C1 Fe1 Th1 [P4_2/mmc, tetragonal] / r2SCAN / cell volume (6 atoms): 104.6 Å³
WMoN2 [Imm2] / PET-MAD-S 1.6 (machine-learned potential) / unit cell volume (8 atoms): 80.74 Å³
Cu1 In1 Ni1 Sn1 [Pmm2, orthorhombic] / PET-OMat-S (machine-learned potential) / unit cell volume: 142.3 Å³ / number of atoms in the cell: 8
Al3 Bi1 Te6 [P-1, triclinic] / r2SCAN+rVV10 / unit-cell volume: 2039 Å³ / number of formula units Z: 6
Ca2MgSi2O7 [P-421m] / vdW-DF2 / unit cell volume (24 atoms): 321.1 Å³
Al1 Nd1 Si2 [P-3m1, trigonal] / HSE12 / conventional cell volume: 164.0 Å³ / number of atoms in the cell: 8
Cu1 F4 Rb1 [I4/mcm, tetragonal] / r2SCAN+U / volume of the conventional unit cell: 409.9 Å³ / number of formula units Z: 4 / volume per atom: 17.08 Å³
Al2 Ge2 La1 [P-3m1, trigonal] / PBE / conventional cell volume: 114.4 Å³ / number of atoms in the cell: 5
YAuOS [Cmme] / SevenNet-l3i5 (machine-learned potential) / volume of the unit cell (16 atoms): 286.6 Å³
Hf2 Sn1 Ti3 [Fmmm, orthorhombic] / r2SCAN / unit cell volume: 943.7 Å³ / number of atoms in the cell: 48 / volume per atom: 19.66 Å³
Mn5 Si22 W7 Zn2 [P4/mmm, tetragonal] / r2SCAN / volume of the conventional unit cell: 459.4 Å³ / number of atoms in the cell: 36
K1 Pt2 S3 [R-3m, rhombohedral] / r2SCAN / volume of the conventional unit cell (hexagonal axes, 36 atoms): 835.1 Å³